Calculated properties

| crystal | symmetry | case | functional | remark | result |
|---|---|---|---|---|---|
| ordered Sr$_{3}$BiAs$_{0.5}$P$_{0.5}$ | P2$_{1}$/c | - | r2SCAN+rVV10 | - | single-crystal elastic constant C11 47.7 GPa; single-crystal elastic constant C12 27.6 GPa; single-crystal elastic constant C13 21.0 GPa; single-crystal elastic constant C22 61.7 GPa; single-crystal elastic constant C23 21.3 GPa; single-crystal elastic constant C33 55.1 GPa |
| CN$_{2}$Ti$_{4}$ | I$\bar{4}$m2 | - | DFT (PBEsol) | - | wavenumber of the lowest-lying optical phonon at the Brillouin zone centre (negative if imaginary) 233.4 1/cm; phonon contribution to the basal-plane electrical resistivity at room temperature 35.92 μΩ·cm; phonon-limited resistivity along the c axis at room temperature 44.44 μΩ·cm; electron-phonon mass enhancement parameter λ 0.601; conduction-electron mean free path at room temperature 3.131 nm |
| Al$_{5}$Co$_{4}$Ru | P4/mmm | - | HISS | - | electronic DOS in a window of about ±0.2 eV centered on the Fermi energy 0.127 states/eV per atom |
| Ni4PtAl3 | P4/mmm | - | LAK | doubtful: it includes the strain energy of another functional's geometry | ΔE$_{f}$ -0.54 eV per atom |
| Al$_{4}$CoSi$_{2}$Y$_{2}$ | I4/mmm | - | r2SCAN meta-GGA | - | shortest Co–Al distance 2.41 Å; shortest Al–Si distance 2.73 Å; shortest Y–Si distance 2.93 Å |
| Ca3Al2O6 | I4/mmm | - | vdW-DF2 | - | wavenumber of the lowest-lying optical phonon at the Brillouin zone centre (negative if imaginary) 119.0 1/cm |
| AgMo$_{3}$O$_{16}$P$_{3}$ | P$\bar{1}$ | - | r2SCAN+U | - | single-crystal elastic constant C24 19.9 GPa; single-crystal elastic constant C25 -0.9 GPa; single-crystal elastic constant C26 -9.6 GPa; single-crystal elastic constant C34 2.9 GPa; single-crystal elastic constant C35 5.4 GPa; single-crystal elastic constant C36 -2.5 GPa |
| α-quartz O$_{2}$Si | P3$_{2}$21 | vacancy–P defect pair (VO–PSi) | HSE06 hybrid DFT | - | (1+/0) thermodynamic transition level above the valence band edge 5.51 eV; donor ionization energy (1+/0) 2.27 eV |
| amorphous HfO2 | - | Bi on Hf's site, mean over sites | HSE06 hybrid DFT | this method missed its lab check; a learned potential made the glass | +1 → 0 charge transition level above the valence band top, atoms fixed in the relaxed structure of charge state +1 3.16 eV; unrelaxed charge transition level, energy below E$_{CBM}$, +1 → 0 in the +1 geometry 2.46 eV; 0 → +1 charge transition level above the valence band top, atoms fixed in the relaxed structure of charge state 0 0.64 eV; unrelaxed charge transition level, energy below E$_{CBM}$, 0 → +1 in the 0 geometry 4.97 eV; 0 → -1 charge transition level above the valence band top, atoms fixed in the relaxed structure of charge state 0 2.56 eV; unrelaxed charge transition level, energy below E$_{CBM}$, 0 → -1 in the 0 geometry 3.06 eV |
| C$_{27}$H$_{33}$N$_{3}$O$_{5}$ | P1 | - | r2SCAN+rVV10 | - | E$_{hull}$ 150 meV atom⁻¹; cohesive energy E$_{c}$ 4.83 eV per atom; ρ$_{calc}$ 1.41 g cm⁻³ |
| C$_{12}$H$_{12}$Br$_{2}$CdN$_{2}$ | C2/c | - | HSE06 hybrid DFT | - | calculated minimum vertical gap between the valence and conduction bands 3.77 eV; calculated band gap including spin-orbit coupling 3.68 eV |
| Y2In2AlN5 | R-3m | +4.5% shear strain between [0001] and [11-20] | DFT (PBEsol) | without LO-TO splitting | maximum zone-center phonon frequency (no LO-TO splitting) 627 1/cm |
| diamond-cubic Ge | Fd$\bar{3}$m | S-vacancy complex (VGe–SGe) | HSE06 hybrid DFT | - | pairing energy (positive if bound) for $\mathrm{S_{Ge}}^{2+}$ + $\mathrm{v_{Ge}}^{1-}$ ⇌ ($\mathrm{S_{Ge}}$-$\mathrm{v_{Ge}}$)$^{1+}$ 1.97 eV; pairing energy (positive if bound) for $\mathrm{S_{Ge}}^{1+}$ + $\mathrm{v_{Ge}}^{1-}$ ⇌ ($\mathrm{S_{Ge}}$-$\mathrm{v_{Ge}}$)$^{0}$ 2.25 eV; pairing energy (positive if bound) for $\mathrm{S_{Ge}}^{1+}$ + $\mathrm{v_{Ge}}^{2-}$ ⇌ ($\mathrm{S_{Ge}}$-$\mathrm{v_{Ge}}$)$^{1-}$ 2.31 eV; pairing energy (positive if bound) for $\mathrm{S_{Ge}}^{0}$ + $\mathrm{v_{Ge}}^{2-}$ ⇌ ($\mathrm{S_{Ge}}$-$\mathrm{v_{Ge}}$)$^{2-}$ 2.29 eV |
| Ag$_{3}$In$_{2}$SbSe$_{6}$ | P$\bar{3}$m1 | - | r2SCAN meta-GGA | - | plasma frequency 1.70 eV; v$_{F}$,rms 4.27 ×10⁵ m/s; ρ·λ 79.1 ×10⁻¹⁶ Ω m²; minimum unscreened plasma frequency 0.87 eV; maximum plasma energy ħω_p 2.00 eV; ρ$_{0λ}$ along the best axis 56.9 ×10⁻¹⁶ Ω m² |
| CuHg$_{2}$InS$_{4}$ | Pmn2$_{1}$ | - | HSE06 hybrid DFT | - | calculated minimum vertical gap between the valence and conduction bands 0.72 eV |
| AlCoMnPd | F$\bar{4}$3m | - | r2SCAN + spin-orbit coupling | - | Mn orbital moment for magnetization along the a axis 0.009 μB; Co orbital moment for magnetization along the a axis 0.038 μB; Pd orbital moment for magnetization along the a axis 0.015 μB |
| GaAlO3 | Pmn21 | - | HSE06+BSE | - | lowest direct exciton binding energy 0.880 eV; energy of the first bright exciton 3.532 eV; n(589 nm) with excitonic effects 1.694 |
| GaRu$_{4}$Ti$_{3}$ | R$\bar{3}$m | - | r2SCAN meta-GGA | - | incompressibility 231 GPa |
| half-Heusler GaLiSi | - | at 300 K | r2SCAN meta-GGA | - | upper cut-off frequency enclosing 50% of the integrated spectral thermal conductivity κ(ω) for 100 nm grains 94 1/cm; upper cut-off frequency enclosing 90% of the integrated spectral thermal conductivity κ(ω) for 100 nm grains 165 1/cm |
| Se$_{68}$Sb$_{27}$Ge$_{5}$ glass | - | - | r2SCAN+rVV10 | a learned potential made the glass; this method failed its lab check; its conductivities tend to be low | thermal conductivity (Allen-Feldman, 300 K) 0.155 W/m-K; thermal diffusivity a (T = 300 K) 0.117 mm²/s |
| Zn2SnSiP4 | I-4 | - | HSE06 hybrid DFT | - | V/N 20.9 Å³ per atom |
| 2H-AlN | - | vacancy–Ca defect pair (VAl–CaAl) | HSE06 hybrid DFT | Ca_Al–v_Al(+2) can rearrange into a lower defect; the host may rearrange around Ca_Al–v_Al(+2); Ca_Al–v_Al can rearrange into a lower defect; v_Al can rearrange into a lower defect | pairing energy (positive if bound) for p-type limit, E$_{F}$ = E$_{v}$ 2.07 eV |
| InMoO$_{6}$Ti | P4$_{2}$nm | - | r2SCAN+U | - | In-site V$_{zz}$ -6.99 ×10²¹ V/m²; In quadrupolar asymmetry parameter η$_{Q}$ 0.96; absolute value of the nuclear quadrupole coupling constant of indium 130 MHz; position of the highest-frequency peak in the indium NQR spectrum 20.0 MHz; Ti-site V$_{zz}$ -4.32 ×10²¹ V/m²; Ti quadrupolar asymmetry parameter η$_{Q}$ 0.95 |
| FHgNaO$_{4}$S | C2/c | - | r2SCAN shifted to the HSE06 gap | - | refractive index n (λ → ∞) 1.66; electronic contribution to the dielectric constant 2.77; real refractive index (589 nm) 1.69; zero-frequency electronic birefringence Δn(0) 0.067; birefringence at 589 nm 0.075; Abbe's number 40 |
| RhSSb | Pca2$_{1}$ | at 600 K | r2SCAN meta-GGA | - | 50% quantile of the κ$_{L}$-weighted phonon frequency distribution 66 1/cm; 90% quantile of the κ$_{L}$-weighted phonon frequency distribution 127 1/cm |
| AlSi$_{3}$Sr$_{2}$ | P$\bar{6}$m2 | - | r2SCAN-L | - | V/N 23.7 Å³ per atom |
| MgO$_{4}$ZnZr | Imma | at 300 K | r2SCAN meta-GGA | - | median mean free path of heat carriers 75 nm; thermal-conductivity-weighted median phonon group velocity 3.6 km s⁻¹; median lifetime of the phonons responsible for heat conduction 19 ps |
| N$_{5}$Zr$_{4}$ | C2/m | - | r2SCAN meta-GGA | - | V/N 13.2 Å³ per atom |
| interface of GaAs with GaAs$_{0.8125}$P$_{0.0625}$Sb$_{0.125}$ on a (001) In$_{0.3125}$Al$_{0.6875}$P substrate | - | - | HSE06 + spin-orbit coupling | - | conduction band offset (GaAs$_{0.8125}$P$_{0.0625}$Sb$_{0.125}$ relative to GaAs) 0.001 eV; valence band offset (GaAs relative to GaAs$_{0.8125}$P$_{0.0625}$Sb$_{0.125}$) -0.199 eV; calculated band gap of GaAs 1.363 eV; calculated band gap of GaAs$_{0.8125}$P$_{0.0625}$Sb$_{0.125}$ 1.164 eV |
| Ga$_{5}$Zn$_{3}$ | R$\bar{3}$m | neutral missing Zn atom (VZn), 32-atom cell, Ga-rich | HSE06 hybrid DFT | doubtful: it includes the strain energy of another functional's geometry | ΔE$_{f}$ 0.40 eV |
| Tl2Cu(SeO3)2 | C2/m | - | r2SCAN+rVV10 | - | net magnetization 0.00 μB per atom |
| Y2Co3Zn14 | R-3m | double counting: fixed, kelvin: 600 | PBEsol+DMFT at 600 K with a fixed double counting, paramagnetic | - | DMFT spectral gap in the paramagnetic state 0.0 eV; m*/m$_{DFT}$ from DMFT 1.30; DMFT Sommerfeld coefficient per mole of formula units 35.1 mJ/(mol K²); largest dynamically screened local magnetic moment along a single axis in the paramagnetic phase (DMFT) 0.30 μB; largest DMFT instantaneous local moment m$_{inst}$ along the spin quantisation axis 1.35 μB |